DFT results

Task: estimate the r²SCAN+rVV10 and r²SCAN result for Ag2GeTe2S (space group Cmc2_1, orthorhombic).
Answer: largest shear thickness coupling k2 1.0 %, largest clamped film e31f 0.14 C/m² and largest harvesting figure 0.1 GPa

Q: What does DFT-r2SCAN give for tetragonal silicon disulfide (space group I-42d, tetragonal)?
A: The largest shear thickness coupling k2 is 0.5 %, the largest clamped film e31f is 0.16 C/m² and the largest harvesting figure is 0.4 GPa.

Task: estimate the DFT-r2SCAN result for ordered Zr0.5Ti0.5O2 (space group P2_12_12, orthorhombic).
Answer: largest shear thickness coupling k2 0.2 %, largest clamped film e31f 0.65 C/m² and largest harvesting figure 1.8 GPa

Q: What does DFT-r2SCAN give for Ba2Ti6O11N2 (space group Cm, monoclinic)?
A: The largest shear thickness coupling k2 is 0.7 %, the largest clamped film e31f is 0.51 C/m² and the largest harvesting figure is 0.58 GPa.